DFT results

## fluorite-type RaF₂
HSE06, on the structure from r2SCAN+rVV10, of the electrons alone, at long wavelengths results
HSE06-calculated refractive-index anisotropy Δn: 0.000
index of refraction calculated with HSE06: 1.500

## Sb₂TeSe₂ in R3̄m, No. 166
HSE06, on the structure from r2SCAN+rVV10, of the electrons alone, at long wavelengths results
HSE06-calculated refractive-index anisotropy Δn: 1.470
index of refraction calculated with HSE06: 4.980